DFT results

| Formula | Symmetry | Theory | Atomic volume [Å^3/atom] |
|---|---|---|---|
| CrGdTeO6 | P-31c | r2SCAN+U | 12.6 |
| Cu2MgSrSi2 | P-3m1 | HSE06 | 18.5 |